Compound & Space group & Theory & Result \\
\hline
NaScSe2 & P3m1 & r2SCAN+rVV10 & cell volume V (Z = 1) 100.4 Å³; volume per atom 25.11 Å³ \\
Sc$_{5}$AuCu$_{4}$O$_{10}$ & P6$_{3}$/mmc & DFT-HSE06 & cell volume V (40 atoms) 520.4 Å³ \\
VZr$_{3}$C$_{3}$N & R3m & DFT-PBEsol & cell volume V (hexagonal axes) 275.5 Å³; number of formula units Z 3 \\
Fe5Co6Al & Immm & PET-OMat-S (machine-learned potential) & cell volume V (24 atoms) 277.5 Å³; volume per atom 11.56 Å³ \\
Au$_{2}$ZrMg & P6$_{3}$/mmc & DFT-r2SCAN & cell volume V 153.9 Å³; number of formula units Z 2 \\
HfO2 & Pca21 & DFT-PBE & cell volume V (12 atoms) 136.7 Å³ \\
Ru$_{3}$Mo$_{3}$P$_{2}$ & Pm & DFT (LDA) & cell volume V 111.0 Å³; number of atoms in the cell 8 \\
MoWSSe$_{3}$ & P2/m & MACE-MPA-0+D3(BJ) (machine-learned potential) & cell volume V 239.1 Å³; number of atoms in the cell 12 \\